DFT results

Compound, Space group, Functional, Result
ScRhAgAu, "Pmmm, orthorhombic", r²SCAN, N(EF) with SOC 0.13 per eV per atom
Zr2CoAs4, P-4m2, PET-OMat-S (machine-learned potential), compression modulus 114 GPa